First-principles data

Within r2SCAN and HSE06, AlBaO₆Ru [P312, trigonal] is found to have a largest longitudinal piezoelectric stress constant of 0.22 C m⁻², a piezoelectric coefficient d33 maximized over crystal orientation of 1.9 pC/N, a largest shear piezoelectric strain coefficient of 4.0 pC/N, an unsigned hydrostatic piezo coefficient dh of 0.0 pC/N, a maximum g33 over all directions of 13.9 mV m/N and a max. thickness-mode k² of 0.2 %. GeO₄PbSr [P2₁2₁2₁, orthorhombic] was studied in DFT (r2SCAN), where its largest longitudinal piezoelectric stress constant equals 0.28 C m⁻², its piezoelectric coefficient d33 maximized over crystal orientation equals 4.0 pC/N, its largest shear piezoelectric strain coefficient equals 12.3 pC/N, its unsigned hydrostatic piezo coefficient dh equals 0.0 pC/N, its maximum g33 over all directions equals 28.6 mV m/N and its max. thickness-mode k² equals 0.5 %.